First-principles data

At the PET-OMat-S (machine-learned potential) level, rhombohedral Cu-Pt compound Cu3Pt (R-3m) shows a volume of the conventional unit cell (hexagonal axes, Z = 3) of 157.3 Å³.
At the PET-MAD-S 1.6 (machine-learned potential) level, hexagonal Nb-Au-In compound NbAuIn (P6_3/mmc) shows a unit-cell volume of 112.6 Å³ and a number of atoms in the cell of 6.
At the r²SCAN+rVV10 level, monoclinic Co2Ta4Se13 (cobalt tantalum selenide) (C2/m) shows a unit-cell volume of 831.8 Å³, a number of formula units Z of 2 and a volume per atom of 21.89 Å³.
At the mBEEF level, monoclinic Al2TeSSe (Cc) shows a cell volume of 585.0 Å³, a number of atoms in the cell of 20 and a volume per atom of 29.25 Å³.
According to r²SCAN+rVV10, orthorhombic NbCl2F2 (Immm) has a conventional cell volume of 379.0 Å³ and a number of atoms in the cell of 20.
At the r2SCAN meta-GGA level, orthorhombic Na-Hg-Cd compound Na11Hg2Cd2 (Cmm2) shows a unit cell volume (30 atoms) of 945.9 Å³ and a volume per atom of 31.53 Å³.
According to r2SCAN meta-GGA, tetragonal Sc-Fe-Rh compound ScFeRh2 (P4/mmm) has a unit cell volume of 59.12 Å³ and a number of atoms in the cell of 4.
According to DFT-LDA, orthorhombic Ga3Al2AsBi4 (Imm2) has a cell volume (Z = 2) of 590.6 Å³ and a volume per atom of 29.53 Å³.
At the DFT (PBEsol) level, orthorhombic Ba-Cu-Pd-Sn compound Ba2CuPdSn6 (Amm2) shows a cell volume of 524.6 Å³, a number of atoms in the cell of 20 and a volume per atom of 26.23 Å³.
At the BEEF-vdW level, trigonal MoTa2S4Se2 (P3m1) shows a volume of the unit cell of 197.1 Å³, a number of formula units Z of 1 and a volume per atom of 21.90 Å³.
According to r2SCAN meta-GGA, Cs6Ti2O7 (P21/c) has a unit cell volume (Z = 2) of 725.1 Å³.
According to r2SCAN meta-GGA, KAuSe (Pnma) has a cell volume V of 392.3 Å³, a number of formula units Z of 4 and a volume per atom of 32.69 Å³.
According to PET-OMAD-S (machine-learned potential), tetragonal AlB2As3 (I-4m2) has a unit cell volume (12 atoms) of 196.9 Å³.
At the GFN1-xTB (tight binding) level, CoRuNi2Si4 (P4mm) shows a volume of the unit cell of 103.9 Å³ and a number of formula units Z of 1.
At the r2SCAN meta-GGA level, cubic LaAg3Al4O12 (lanthanum silver aluminum oxide) (Im-3) shows a cell volume of 398.4 Å³ and a number of formula units Z of 2.
According to revPBE+D3, orthorhombic Ce-Pt compound CePt (Cmcm) has a unit-cell volume of 179.1 Å³, a number of formula units Z of 4 and a volume per atom of 22.39 Å³.
At the r2SCAN meta-GGA level, CuAu-type BiNa shows a volume of the conventional unit cell (2 atoms) of 56.50 Å³ and a volume per atom of 28.25 Å³.
According to r2SCAN meta-GGA, triclinic AgMg2P2O8 (P-1) has a volume of the conventional unit cell of 152.0 Å³ and a number of formula units Z of 1.
At the r2SCAN meta-GGA level, Y3Au2Ga3 (Cmcm) shows a volume of the unit cell of 685.1 Å³ and a number of formula units Z of 4.
According to r2SCAN meta-GGA, RbMnTe2 (I-4m2) has a unit cell volume of 284.3 Å³ and a number of atoms in the cell of 8.
At the DFT (PBEsol) level, Ti2Ni2GaBi (I-42d) shows a volume of the conventional unit cell of 393.8 Å³ and a number of atoms in the cell of 24.
At the DFT (PBEsol) level, rhombohedral RbYS2 (rubidium yttrium sulfide) (R-3m) shows a unit cell volume (hexagonal axes) of 316.6 Å³, a number of formula units Z of 3 and a volume per atom of 26.38 Å³.
According to r²SCAN+U, tetragonal Fe3Sr2O4Cl2 (I4/mmm) has a cell volume of 407.9 Å³ and a number of formula units Z of 2.
According to DFT-LDA, CaMoS2Cl (I-4m2) has a volume of the unit cell (Z = 2) of 227.6 Å³.